DFT results

At the r2SCAN level, Ca3Al2 (C2/c) shows a D(E_F) of 0.56 per eV per atom.
According to r2SCAN, Co4Ni2Y3 (P-6m2) has a distance between nearest cobalt atoms of 2.26 Å, a minimum Co–Ni interatomic distance of 2.26 Å, a distance between nearest nickel atoms of 2.26 Å, a minimum Y–Ni interatomic distance of 2.97 Å and a minimum Y–Co interatomic distance of 3.00 Å.